We ran r2SCAN meta-GGA on Hf₆C₄S₃ in P3m1, #156 and found that its net moment is 0.00 μB/formula unit. We ran r²SCAN+U+rVV10 on Fe₂CoBr₈ in C2/m, #12 and found that its net moment is 0.00 μB/formula unit. When Zr₇O₁₁N₂ in P1, #1 is calculated with r2SCAN meta-GGA, the net moment is 0.00 μB/formula unit. When Fe6AlAsN2 in I-42m is calculated with DFT (PBE) (remark: another spin order may be lower), the net moment is 4.50 μB/formula unit. We ran r2SCAN meta-GGA on SmCo2P2 in I4/mmm (remark: 4f moments left out; the magnetic order is undecided) and found that its net moment is 1.78 μB/formula unit. We ran r2SCAN meta-GGA on CaK₄F₆ in R3̄c, #167 and found that its net moment is 0.00 μB/formula unit. When TiCu4Te2 in R-3m is calculated with rev-vdW-DF2, the net moment is 0.97 μB/formula unit. We ran r2SCAN meta-GGA on Pd₂CoMn₃ in P3̄m1, #164 and found that its net moment is 14.09 μB/formula unit. We ran r2SCAN meta-GGA on BeCs₄As₂ in R3̄m, #166 and found that its net moment is 0.00 μB/formula unit. When Lu2Y3V2O12 in C2/m is calculated with r2SCAN meta-GGA (remark: another spin order may be lower), the net moment is 0.99 μB/formula unit. When NiNbSi in Pnma, #62 is calculated with r2SCAN meta-GGA, the net moment is 0.00 μB/formula unit. When Te₂Br in C2/m, #12 is calculated with r²SCAN+rVV10, the net moment is 0.00 μB/formula unit.